Simulation summary

Formula	Space group	System	Functional	Result
PdAuIn₄	P4/mmm, No. 123	-	r2SCAN	real part of the dielectric function at 633 nm -6.2; optical dielectric constant (imaginary part, 633 nm) 16
MgAm₂(BO₃)₂	C2/m, No. 12	-	r2SCAN	magnetic moment 1.27 Bohr magnetons per atom
GaNb₃O₉	Pmc2₁, No. 26	-	HSE06	calculated smallest valence-to-conduction band separation at the same k-point 4.07 eV; bandgap calculated with spin–orbit coupling (SOC) 4.05 eV
BaCuP₂O₇(010)	P1̄, No. 2	2 O termination above Cu, from the bulk band edges	r2SCAN	CBM depth below vacuum 4.89 eV
Ba₂Bi₃(011)	Immm, No. 71	-	r2SCAN+rVV10	WF 3.29 eV
Y₄Pt₂Zn₅	P2/m, No. 10	-	r2SCAN	4d-projected local density of states at the Fermi level per eV per yttrium atom 0.97; 5d-projected local density of states at the Fermi level per eV per platinum atom 0.16; 3d-projected local density of states at the Fermi level per eV per zinc atom 0.009
Mo₄Al₃	I4/mmm, No. 139	-	r2SCAN	unscreened Drude plasma energy 3.39 eV; unscreened plasma energy (minimum over polarisation directions) 2.03 eV; lowest bulk plasmon energy 21.81 eV; α_s (opaque sample) 47 %; T_lum (film thickness 10 nm) 17 %; width of the hyperbolic frequency range 0.10 eV
SrCu₂F₈	I422, No. 97	-	HSE06	calculated smallest valence-to-conduction band separation at the same k-point 4.10 eV; bandgap calculated with spin–orbit coupling (SOC) 3.95 eV